We ran DFT (PBEsol) on BiMg₂BaAs (space group C2/m, monoclinic) and found that its Bi–neighbour distance averaged over the 4 closest atoms is 2.920 Å and its As–neighbour distance averaged over the 4 closest atoms is 2.744 Å.